{"formula": "weberite-type Ag2NiGaF7", "xc": "r2SCAN+U", "stiffness coefficient c44 [GPa]": 36.1, "stiffness coefficient c55 [GPa]": 26.4, "stiffness coefficient c66 [GPa]": 17.7}